Simulation summary

Au$_3$W/a-SiO$_2$; r²SCAN with HSE06 band edges (remark: a learned potential made the glass; doubtful); hole injection barrier 4.451 eV
crystalline Zn on amorphous Al2O3; r²SCAN with HSE06 band edges (remark: a learned potential made the glass; doubtful); hole injection barrier 4.293 eV
Y$_3$Be/a-HfSiO$_4$; r²SCAN with HSE06 band edges (remark: a learned potential made the glass; doubtful); hole injection barrier 5.10 eV
crystalline Hf/a-HfSiO$_4$; r²SCAN with HSE06 band edges (remark: a learned potential made the glass; doubtful); hole injection barrier 4.849 eV
Zr$_3$Hf/a-ZrO$_2$; r²SCAN with HSE06 band edges (remark: a learned potential made the glass; doubtful); hole injection barrier 4.199 eV
amorphous LuTbO3 on GaN; r²SCAN with hybrid band edges (remark: a learned potential made the glass; 4f levels left out); valence band offset (VBO, barrier for holes) 1.148 eV